Simulation summary

LaIr (P63/mmc, hexagonal), (10-10) slab, 11.5 Å film
functional: DFT-r2SCAN
mean distance to the nearest neighbour: 2.858 Å
distance between the film's outermost nuclei: 9.857 Å
shortest distance between two atoms: 2.746 Å

AuPbCl3 (Pm, monoclinic), on the lattice of AgPbCl3
functional: DFT-r2SCAN
mean distance to the nearest neighbour: 2.404 Å
mean distance from the Au site to its 5 nearest neighbours: 3.105 Å

NbAl (P21/m), on the lattice of VAl
functional: DFT-r2SCAN
mean distance to the nearest neighbour: 2.612 Å
mean distance from the Nb site to its 12 nearest neighbours: 2.730 Å

BaPd2Cu3 (P6/mmm, hexagonal), on the lattice of BaNi2Cu3
functional: DFT-r2SCAN
mean distance to the nearest neighbour: 2.574 Å
mean distance from the Pd site to its 6 nearest neighbours: 2.484 Å

C5H4F2OS2 (C2/c, monoclinic), +1.5% biaxial strain in the (100) plane, other dimensions held
functional: HSE06+D3
mean distance to the nearest neighbour: 1.281 Å
shortest distance from H to its first shell of neighbours: 1.087 Å
longest distance from H to its first shell of neighbours: 1.090 Å

Si2CP4 (Aea2, orthorhombic), +5.4% shear strain between [010] and [100]
functional: DFT-HSE06
mean distance to the nearest neighbour: 1.988 Å
shortest distance from C to its first shell of neighbours: 1.625 Å
longest distance from C to its first shell of neighbours: 1.628 Å

Ti4CoCu8Al3 (P4/mmm), +1.6% biaxial strain in the (001) plane, other dimensions held
functional: DFT-PBEsol
mean distance to the nearest neighbour: 2.566 Å
shortest distance from Ti to its first shell of neighbours: 2.635 Å
longest distance from Ti to its first shell of neighbours: 3.249 Å

MnP-type iridium monosilicide, (110) slab, 7.0 Å film
functional: DFT-r2SCAN
mean distance to the nearest neighbour: 2.346 Å
distance between the film's outermost nuclei: 6.243 Å
shortest distance between two atoms: 2.301 Å

ZrMo3CN3 (P3m1, trigonal), on the lattice of TiMo3CN3
functional: DFT-r2SCAN
mean distance to the nearest neighbour: 2.142 Å
mean distance from the Zr site to its 6 nearest neighbours: 2.251 Å

MgHfPt4Zn2 (P4/mmm, tetragonal), on the lattice of MgHfRh4Zn2
functional: DFT-r2SCAN
mean distance to the nearest neighbour: 2.648 Å
mean distance from the Pt site to its 8 nearest neighbours: 2.661 Å

CrPd3Cu3 (P63/m, hexagonal), (0001) slab, 11.0 Å film
functional: DFT-PBEsol
remark: not the ground state
mean distance to the nearest neighbour: 2.546 Å
distance between the film's outermost nuclei: 8.799 Å
shortest distance between two atoms: 2.536 Å

V2Mn3Au (P63/mmc, hexagonal), on the lattice of Nb2Mn3Au
functional: DFT-PBEsol
mean distance to the nearest neighbour: 2.451 Å
mean distance from the V site to its 16 nearest neighbours: 2.892 Å

Al3PAs2 (I-4m2, tetragonal), +2% biaxial strain in the (001) plane, other dimensions held
functional: DFT-r2SCAN
mean distance to the nearest neighbour: 2.452 Å
shortest distance from As to its first shell of neighbours: 2.478 Å
longest distance from As to its first shell of neighbours: 2.479 Å

MgAu2SnTe4 (I-4, tetragonal), on the lattice of MgAg2SnTe4
functional: DFT-r2SCAN
mean distance to the nearest neighbour: 2.774 Å
mean distance from the Au site to its 4 nearest neighbours: 2.762 Å

PdTeI2 (P21/m, monoclinic), +2.25% shear strain between [100] and [010]
functional: r²SCAN+D3(BJ)
remark: doubtful: this method may have relaxed the cell to another structure than the given one
mean distance to the nearest neighbour: 2.777 Å
shortest distance from Pd to its first shell of neighbours: 2.607 Å
longest distance from Pd to its first shell of neighbours: 2.876 Å

FrLi2As, (010)-cut slab, about 14 Å thick (on the ordered crystal's own axes), with Ag for the outermost Li
functional: DFT-PBEsol
mean distance to the nearest neighbour: 2.768 Å
height between the outermost atoms: 12.53 Å
distance from a replaced site to the nearest atom of the rest of the film: 2.482 Å

Sr2InBi5 (Cmmm), +2.25% shear strain between [100] and [010]
functional: DFT-r2SCAN
mean distance to the nearest neighbour: 3.474 Å
shortest distance from Sr to its first shell of neighbours: 3.494 Å
longest distance from Sr to its first shell of neighbours: 3.682 Å

Ag2WSe4 (I-42m, tetragonal), 2D sheet, 1 layer
functional: r²SCAN+rVV10
mean distance to the nearest neighbour: 2.437 Å
height between the outermost atoms: 2.984 Å
lattice constant a: 5.972 Å

Al3BP4 (P-4m2, tetragonal), on the lattice of Ga3BP4
functional: DFT-r2SCAN
mean distance to the nearest neighbour: 2.242 Å
mean distance from the Al site to its 4 nearest neighbours: 2.321 Å